Computed values

cubic NaCl(100) on rock-salt KI(100) by r2SCAN+rVV10 -> interfacial work of separation 0.183 J/m2, shortest distance across the interface 3.19 Å, interfacial dipole shift -0.0581 eV